DFT results

crystal, symmetry, theory, strongest IR peak position [1/cm], maximum IR mode intensity [km/mol], combined IR intensity of all vibrational modes [km/mol], frequency of the highest polar LO mode [1/cm]
Ba2CuZnO4, P4/mmm, r²SCAN and HSE06, 553, 1020, 3961, 814
rhombohedral BaBiO3, -, r2SCAN meta-GGA, 431, 1747, 5610, 525